Al₉Co₂ (space group No. 14) / DFT (r2SCAN) / bulk modulus: 116 GPa
Li₂Pb₉P₁₂O₄₀ (space group No. 2) / DFT (r2SCAN) / field gradient Vzz (Li): 0.116 ×10²¹ V/m² / field gradient's asymmetry (Li): 0.62 / quadrupole coupling size (Li): 0.112 MHz / highest NQR line (Li): 0.060 MHz
molybdenum triiodide (MoI₃) (space group No. 193), at 600 K / r²SCAN+U+rVV10 / frequency below which heat is carried in 100 nm grains (50%): 36 cm-1 / frequency below which heat is carried in 100 nm grains (90%): 121 cm-1
Ti3CrIn2C2 (space group P3m1) / DFT (r2SCAN) / interband ε2 (0.5 eV): 27 / interband ε2 (0.75 eV): 28 / interband ε2 (1 eV): 29 / interband ε2 (1.25 eV): 22 / interband ε2 (1.5 eV): 24 / interband ε2 (2 eV): 22
ReMo (space group No. 131) / DFT (r2SCAN) / formation energy: 0.02 eV per atom
C₁₀H₆N₂S₂ (space group No. 15) / r²SCAN+rVV10 / electrons per atom (filled shells, C 2p): 2.6 / band centre from the valence band top (filled shells, C 2p): -5.29 eV / electrons per atom (filled shells, H 1s): 0.7 / band centre from the valence band top (filled shells, H 1s): -6.20 eV / electrons per atom (filled shells, N 2p): 3.5 / band centre from the valence band top (filled shells, N 2p): -3.72 eV
vulcanite copper monotelluride / r²SCAN+rVV10 / elastic constant (C44): 17.8 GPa / elastic constant (C55): 11.1 GPa / elastic constant (C66): 23.1 GPa
Pt₂LaSb₂ (space group No. 11) / DFT (r2SCAN) / unscreened plasma energy of free electrons: 3.51 eV / least unscreened plasma energy over polarisations: 2.63 eV / lowest plasmon: 13.33 eV / sunlight absorbed by an opaque piece: 46 % / daylight through a 10 nm film: 26 % / width of hyperbolic range: 0.00 eV
InAuPd₁₄ (space group No. 38) / DFT (r2SCAN) / field gradient Vzz (In): 2.68 ×10²¹ V/m² / field gradient's asymmetry (In): 0.18 / quadrupole coupling size (In): 50.0 MHz / highest NQR line (In): 8.31 MHz
glassy B₄₆H₈N₄₆ (2.595 g/cc) / r²SCAN+rVV10 (remark: a learned potential made the glass) / harmonic heat capacity (100 K): 0.138 J/(g K) / harmonic heat capacity (150 K): 0.305 J/(g K) / harmonic heat capacity (200 K): 0.493 J/(g K) / harmonic heat capacity (250 K): 0.681 J/(g K) / harmonic heat capacity (300 K): 0.858 J/(g K) / harmonic heat capacity (400 K): 1.16 J/(g K)
PbLiKO₃ (space group No. 11) / r²SCAN shifted to the HSE06 gap / onset of direct absorption at 1 per μm: 2.86 eV / calculated onset above band gap: 0.18 eV / onset of direct absorption at 10 per μm: 3.68 eV / direct absorption at 589 nm: 0.00 per μm / efficiency of an ideal solar cell 0.5 μm thick by direct absorption: 5.5 %
CuSbSe (space group No. 31) / r²SCAN-L / calculated band gap: 0.00 eV
ZnPdMg₆ (space group No. 139) / DFT (r2SCAN) / mean Bader charge (Mg): 0.82 e / mean Bader charge (Pd): -3.15 e / mean Bader charge (Zn): -1.80 e
CuSbS2 (space group C2/c) / DFT (r2SCAN) / calculated band gap: 1.26 eV [experiment: CuSbS2 (phase not stated): band gap = 1.55 eV (300 K, indirect, optical absorption)]
Sr₆PN₂Cl₃ (space group No. 12) / r²SCAN+rVV10 / energy above hull: 36 meV/atom / cohesive energy: 4.19 eV/atom / density: 3.83 g/cm³
ScK₂CsP₂O₈ (space group No. 164) / DFT (r2SCAN) / static dielectric constant: 9.3